Simulation summary

We ran TM on LuAuSi in P63/mmc and found that its conventional cell volume (6 atoms) is 114.1 Å³.

We ran DFT-PBEsol on cubic Cs$_{2}$KIrF$_{6}$ in Fm-3m, #225 and found that its conventional cell volume is 741.9 Å³, its number of formula units Z is 4 and its volume per atom is 18.55 Å³.

When B1 LiCl is calculated with DFT-PBE, the conventional cell volume is 136.2 Å³ and the number of atoms in the cell is 8.

We ran MACE-MPA-0+D3(BJ) (machine-learned potential) on rhombohedral ordered AlAs$_{0.6}$Sb$_{0.4}$ in R3m, #160 and found that its conventional cell volume (hexagonal axes) is 746.1 Å³ and its number of atoms in the cell is 30.

We ran DFT (r2SCAN) on tetragonal V$_{5}$Ni$_{4}$Pt in P4/mmm, #123 and found that its conventional cell volume is 122.8 Å³ and its number of atoms in the cell is 10.

We ran r²SCAN+D3 on cubic GaMo$_{4}$S$_{8}$ in F-43m, #216 and found that its conventional cell volume is 921.4 Å³, its number of atoms in the cell is 52 and its volume per atom is 17.72 Å³.

When tetragonal Ni$_{2}$B in I4/mcm, #140 is calculated with DFT (r2SCAN), the conventional cell volume (Z = 4) is 102.4 Å³.

When rhombohedral HgZr(BO$_{3}$)$_{2}$ in R-3, #148 is calculated with DFT (r2SCAN), the conventional cell volume (hexagonal axes, Z = 3) is 340.5 Å³ and the volume per atom is 11.35 Å³.

We ran MACE-MPA-0+D3(BJ) (machine-learned potential) on cubic ZnSO$_{4}$ in F-43m, #216 and found that its conventional cell volume (Z = 4) is 488.7 Å³ and its volume per atom is 20.36 Å³.

We ran DFT (r2SCAN) on K2MnIrO6 in R3 and found that its conventional cell volume (hexagonal axes) is 419.4 Å³ and its number of formula units Z is 3.

When orthorhombic Dy$_{2}$S$_{3}$ in Pnma, #62 is calculated with DFT (r2SCAN), the conventional cell volume is 429.8 Å³ and the number of formula units Z is 4.

When hexagonal RbCsSc$_{2}$S$_{4}$ in P-6m2, #187 is calculated with DFT-PBEsol, the conventional cell volume (8 atoms) is 192.9 Å³ and the volume per atom is 24.12 Å³.

When ZrNiCuAl in P63mc is calculated with EAM (force field), the conventional cell volume is 124.1 Å³ and the number of atoms in the cell is 8.

We ran r²SCAN+rVV10 on trigonal Sr$_{2}$RuC$_{18}$H$_{18}$Br$_{6}$ in P-3, #147 and found that its conventional cell volume is 542.7 Å³ and its number of formula units Z is 1.

When KLa(O2)2 in I-42d is calculated with DFT (r2SCAN), the conventional cell volume is 409.4 Å³ and the number of atoms in the cell is 24.

We ran DFT-PBE on orthorhombic RhPtO$_{4}$ in Cmmm, #65 and found that its conventional cell volume (12 atoms) is 131.6 Å³ and its volume per atom is 10.97 Å³.